| formula | space group | method | result |
|---|---|---|---|
| Ba2SrSi3O9 | P63/m | r2SCAN | conventional cell volume 477.6 Å³; number of formula units Z 2; volume per atom 15.92 Å³ |
| HfSSe | Cm | PET-OMat-S (machine-learned potential) | conventional cell volume (24 atoms) 593.0 Å³ |
| Lu2HgO4 | I4/mmm | MACE-MPA-0 (machine-learned potential) | unit cell volume 215.6 Å³; number of formula units Z 2 |
| Ge3Hf3N8 | Pm | PET-OMat-S (machine-learned potential) | unit cell volume 206.7 Å³; number of atoms in the cell 14 |
| SnZrHfSe6 | P3m1 | PBE+D3(BJ) | unit-cell volume (Z = 1) 223.0 Å³; volume per atom 24.78 Å³ |
| TeCl4 | C2/c | PBEsol | volume of the unit cell (80 atoms) 2660 Å³ |
| C11H7AuIN | P-1 | r2SCAN+D3(BJ) | cell volume (Z = 2) 534.8 Å³ |
| Zn16Se15Br | Cm | PBEsol | cell volume 1464 Å³; number of formula units Z 2 |
| MgHgSe2 | P3m1 | WC | unit-cell volume 110.5 Å³; number of formula units Z 1 |
| AlIr3 | Pm-3m | AM05 | conventional cell volume (4 atoms) 55.52 Å³ |
| In2Ba2Se5 | Pbca | r2SCAN | unit-cell volume (Z = 8) 2274 Å³ |
| Ga2NBr | P-6m2 | rVV10 | unit cell volume 174.7 Å³; number of formula units Z 2 |
| SnIrZr | P-62c | OFR2 | volume of the unit cell 341.1 Å³; number of atoms in the cell 18; volume per atom 18.95 Å³ |
| Zr3GeO8 | P-43m | LDA | unit-cell volume (Z = 1) 125.7 Å³ |
| Al16Pd7Ti6 | Fm-3m | r2SCAN+rVV10 | cell volume 1783 Å³; number of formula units Z 4; volume per atom 15.37 Å³ |
| GeHf4C4Sn | I-4 | PBEsol | unit cell volume 347.7 Å³; number of formula units Z 2 |